| formula | space group | case | theory | adsorption energy E_ads of H at the HSE06 level [eV] |
|---|---|---|---|---|
| HfTi2C3 | P-3m1 | (10-12) surface | the study of adsorption in HSE06 (starting from r2SCAN's structures) | -0.81 |